- Ge3Si2C3 (space group P3m1): SevenNet-l3i5 (machine-learned potential) unit-cell volume (8 atoms) 112.4 Å³, volume per atom 14.05 Å³
- LiTlGeF6 (space group P312): r2SCAN+rVV10 unit-cell volume 134.9 Å³, number of formula units Z 1
- ScCuIn intermetallic (space group P-62m): r²SCAN unit-cell volume (9 atoms) 165.7 Å³, volume per atom 18.41 Å³
- In3Ga intermetallic (space group I4/mmm): DFT-LDA unit-cell volume 182.4 Å³, number of formula units Z 2
- Lu3Zr intermetallic (space group Pm-3m): DFT-LDA unit-cell volume (4 atoms) 97.46 Å³
- LaScPd2Ga2 (space group P-3m1): vdW-DF2 unit-cell volume (Z = 1) 131.2 Å³, volume per atom 21.86 Å³
- LiBa4Ga5Se12 (lithium barium gallium selenide) (space group P-42_1c): RPBE unit-cell volume 1328 Å³, number of formula units Z 2, volume per atom 30.18 Å³
- BrCl (space group Cm): HSE06+D3(BJ) unit-cell volume (Z = 4) 262.2 Å³
- Al3In5N4Sb4 (space group R3m): r²SCAN unit-cell volume (hexagonal axes) 1011 Å³, number of atoms in the cell 48
- Al4O9B2 (space group Cmc2_1): HSE unit-cell volume 594.6 Å³, number of atoms in the cell 60
- Sn2Cd4SiGeO12 (space group R-3): r2SCAN+rVV10 unit-cell volume (hexagonal axes, 60 atoms) 651.3 Å³
- Ga3InP2As2 (space group P3m1): r2SCAN+D3(BJ) unit-cell volume 181.3 Å³, number of formula units Z 1, volume per atom 22.66 Å³
- AuSb2 (space group Pa-3): MACE-MPA-0 (machine-learned potential) unit-cell volume (Z = 4) 311.9 Å³
- CuMnO2 (space group P-1): CHGNet 0.3.0 (machine-learned potential) unit-cell volume 48.57 Å³, number of atoms in the cell 4
- BaSrF2 (barium strontium fluoride) (space group R-3m): r²SCAN unit-cell volume (hexagonal axes, 12 atoms) 340.8 Å³, volume per atom 28.40 Å³
- LaMnNbO6 (lanthanum manganese niobium oxide) (space group P312): PET-OMat-S (machine-learned potential) unit-cell volume 122.0 Å³, number of atoms in the cell 9, volume per atom 13.56 Å³
- RuMgSi2O6 (space group C2/m): GGA-PBEsol unit-cell volume 209.3 Å³, number of formula units Z 2
- BaRhCoAs2 (barium rhodium cobalt arsenide) (space group I-4m2): PET-OMat-S (machine-learned potential) unit-cell volume 210.1 Å³, number of formula units Z 2, volume per atom 21.01 Å³
- SO2 (space group Pmc2_1): r2SCAN+D3(BJ) unit-cell volume 162.8 Å³, number of formula units Z 4
- Ba5CAs2 (space group P-3): r²SCAN unit-cell volume (Z = 3) 1147 Å³
- YAu2 intermetallic (space group I4/mmm): PET-MAD (a learned potential that was trained on r2SCAN), at its own relaxed structure and not DFT's unit-cell volume 126.2 Å³, number of formula units Z 2
- Ca2Mg3Al intermetallic (space group R-3m): r2SCAN+D4 unit-cell volume (hexagonal axes) 467.9 Å³, number of formula units Z 3
- CsPrCdSe3 (cesium praseodymium cadmium selenide) (space group Cmcm): r2SCAN+rVV10 unit-cell volume (24 atoms) 787.4 Å³
- Rb2CaSe2O8 (space group R-3m): PET-OMat-S (machine-learned potential) unit-cell volume (hexagonal axes) 646.5 Å³, number of formula units Z 3, volume per atom 16.58 Å³